Computed values

With PET-OMAD-S (machine-learned potential), we obtain for LiH in Fm-3m (remark: doubtful) a mean linear thermal expansion coefficient at 300 K of 11.30 10⁻⁶/K, a mean Grüneisen parameter at 300 K of 0.453, a heat capacity at constant pressure at 300 K of 27.62 J/(mol K) and an entropy at 298.15 K of 18.782 J/(mol K). Experiment gives it a linear thermal expansion coefficient of 35.22 10⁻⁶/K (298 K), a heat capacity of 27.9 J/(mol K) (298.15 K) and a standard entropy of 20 J/(mol K) (cubic).